Simulation summary

DFT (r2SCAN) predicts that PaRu3B [Pm-3m] has a volume of the unit cell (Z = 1) of 72.75 Å³. revTPSS gives rock salt ZrN a unit cell volume of 96.23 Å³ and a number of atoms in the cell of 8. DFT (PBE) predicts that ordered Sr0.5Ca0.5Pb3 [P4/mmm] has a unit-cell volume of 251.5 Å³, a number of atoms in the cell of 8 and a volume per atom of 31.44 Å³. DFT (PBE) predicts that PdAu6CuIn2 [P3m1] has a unit cell volume (Z = 1) of 201.3 Å³. DFT (r2SCAN) gives AgSbP2S6 [P21] a cell volume (20 atoms) of 464.4 Å³ and a volume per atom of 23.22 Å³. DFT (r2SCAN) predicts that Mg4Sb2S [I4/mmm] has a unit cell volume of 333.4 Å³ and a number of formula units Z of 2. SevenNet-0 (machine-learned potential) gives MoRh4Pt4 [I4/mmm] a unit cell volume of 271.0 Å³ and a number of atoms in the cell of 18. DFT (r2SCAN) gives Mg2Ag2Au3 [C2/m] a cell volume V (14 atoms) of 244.7 Å³. DFT (LDA) gives MoBr6 [Im-3m] a unit cell volume of 519.6 Å³ and a number of atoms in the cell of 14. PET-OMat-S (machine-learned potential) predicts that Sc4TiMnCo6 [P-3m1] has a unit-cell volume of 169.6 Å³ and a number of atoms in the cell of 12. optPBE-vdW gives Co2PtAl4 [R-3m] a conventional cell volume (hexagonal axes, 21 atoms) of 291.2 Å³. DFT (r2SCAN) predicts that Ti10Sn2N5 [I4/mmm] has a unit-cell volume (34 atoms) of 447.4 Å³. PET-OMAD-S (machine-learned potential) gives NbW [Cmmm] a unit cell volume of 66.02 Å³ and a number of formula units Z of 2. DFT (r2SCAN) predicts that ScTaS4 [I-4] has a conventional cell volume (12 atoms) of 350.5 Å³ and a volume per atom of 29.21 Å³. hybrid DFT (HSE06) predicts that K2Sn2PSb [P3m1] has a conventional cell volume of 199.1 Å³ and a number of atoms in the cell of 6. hybrid DFT (HSE06) gives BaBeO2 [Fd-3m] a cell volume of 404.2 Å³, a number of atoms in the cell of 32 and a volume per atom of 12.63 Å³.